Simulation summary

When TaS4 (space group P4/mcc) is calculated with WC, the unit cell volume is 182.9 Å³, the number of formula units Z is 2 and the volume per atom is 18.29 Å³. We ran DFT (r2SCAN) on ordered SnS0.25Se0.75 (space group C2/m) and found that its unit cell volume (16 atoms) is 425.2 Å³. When Mg4Mo3WN8 (space group Imm2) is calculated with DFT (r2SCAN), the unit-cell volume is 309.3 Å³ and the number of formula units Z is 2. When KInHf2O6 (space group P4/mmm) is calculated with DFT (r2SCAN), the cell volume (10 atoms) is 133.8 Å³. We ran DFT (r2SCAN) on Mg5ZnS6 (space group Cmmm) and found that its volume of the conventional unit cell is 415.3 Å³ and its number of atoms in the cell is 24. When Al3AsP2 (space group Cc) is calculated with DFT (LDA), the unit cell volume (24 atoms) is 499.5 Å³. When BaTiO3 (space group P21/m) is calculated with PET-OMat-S (machine-learned potential), the volume of the unit cell is 199.6 Å³ and the number of atoms in the cell is 10. When ordered Zr0.5Ti0.5O2 (space group C2/m) is calculated with rigid-ion Morse (force field), the unit cell volume (24 atoms) is 325.0 Å³.